Formula, Symmetry, Method, Result
BiScO4, P2/c, r2SCAN, volume of the unit cell 151.4 Å³; number of atoms in the cell 12; volume per atom 12.62 Å³
Ru2AgP3, "Pm, monoclinic", r2SCAN+rVV10, unit-cell volume 1069 Å³; number of formula units Z 12
Hf2ZrTiSi4, "Pm, monoclinic", PBEsol, unit-cell volume 130.7 Å³; number of formula units Z 1; volume per atom 16.34 Å³
chalcopyrite cadmium tin arsenide, -, LDA, cell volume 433.4 Å³; number of atoms in the cell 16
TlAlSb2, "P-4m2, tetragonal", SevenNet-l3i5 (machine-learned potential), volume of the unit cell (Z = 1) 137.0 Å³; volume per atom 34.26 Å³
YZn5, P6/mmm, MACE-MPA-0 (machine-learned potential), cell volume 101.9 Å³; number of atoms in the cell 6; volume per atom 16.98 Å³
Ga4PN3, "P-43m, cubic", optB88-vdW, conventional cell volume (8 atoms) 112.5 Å³; volume per atom 14.06 Å³
ThRuP, "P6_3/mmc, hexagonal", r2SCAN+rVV10, volume of the conventional unit cell 116.9 Å³; number of formula units Z 2
YNi4Ga, Cmmm, r2SCAN+rVV10, unit-cell volume (Z = 2) 163.6 Å³
NbSiCSn, Pmm2, PBEsol, cell volume V 66.51 Å³; number of formula units Z 1
face-centered cubic aluminum, -, MS2, cell volume 64.60 Å³; number of atoms in the cell 4; volume per atom 16.15 Å³
cubic antiperovskite Ca3GeO, Pm-3m, B3PW91, unit cell volume 105.5 Å³; number of atoms in the cell 5; volume per atom 21.11 Å³
Ti2Ru, "I4/mmm, tetragonal", PBEsol, conventional cell volume (Z = 2) 88.72 Å³; volume per atom 14.79 Å³
Zn2CdHgS3Se, "Pm, monoclinic", HSE06, unit cell volume 187.8 Å³; number of formula units Z 1; volume per atom 23.47 Å³
Y3HgTe2, "P-3m1, trigonal", r2SCAN+rVV10, unit-cell volume 171.8 Å³; number of formula units Z 1
In4AsP3, "P-43m, cubic", GFN1-xTB (tight binding), volume of the conventional unit cell (8 atoms) 215.3 Å³
Sr4UON4, "I4/m, tetragonal", r2SCAN, volume of the unit cell 347.6 Å³; number of atoms in the cell 20; volume per atom 17.38 Å³
shcherbinaite (vanadium pentoxide), -, PET-OMAD-S (machine-learned potential), volume of the unit cell (14 atoms) 179.8 Å³; volume per atom 12.84 Å³
Y3RhIn2Al3, "P-62m, hexagonal", r2SCAN, volume of the conventional unit cell (Z = 1) 196.3 Å³; volume per atom 21.81 Å³
Hf4SnPbAs6, "I-42m, tetragonal", PET-OMat-S (machine-learned potential), cell volume V 499.0 Å³; number of atoms in the cell 24
Ga2AlSbAs2, "P3m1, trigonal", PBEsol, cell volume V (6 atoms) 149.2 Å³; volume per atom 24.86 Å³
LaTiSbO6, "P-31c, trigonal", r2SCAN, unit-cell volume (18 atoms) 245.3 Å³
TlAgMnCl6, P312, r2SCAN+U+rVV10, unit cell volume 213.9 Å³; number of formula units Z 1
boron monosulfide, "I4/m, tetragonal", r2SCAN+rVV10, cell volume (Z = 16) 431.0 Å³
AgGe2SbTe4, "R-3m, rhombohedral", r2SCAN, unit cell volume (hexagonal axes) 666.2 Å³; number of atoms in the cell 24
Ni3Zn, P4/mmm, r2SCAN, unit cell volume (4 atoms) 44.25 Å³
Mg3Rh4Ga, "P4/mmm, tetragonal", PBEsol, unit cell volume 114.2 Å³; number of formula units Z 1
Ta4CoP, "P4/mcc, tetragonal", PBEsol, cell volume V (12 atoms) 183.1 Å³
HfZrN2, P4/mmm, MACE-MPA-0 (machine-learned potential), unit cell volume 47.76 Å³; number of atoms in the cell 4; volume per atom 11.94 Å³
UTiSi, "P4/nmm, tetragonal", r2SCAN+rVV10, cell volume V 119.9 Å³; number of atoms in the cell 6; volume per atom 19.99 Å³
K2Ag2TiS4, "C222, orthorhombic", PET-MAD-S 1.6 (machine-learned potential), unit cell volume (18 atoms) 456.1 Å³
Tl4PbTe3, "I4/mcm, tetragonal", LDA, volume of the conventional unit cell 971.9 Å³; number of atoms in the cell 32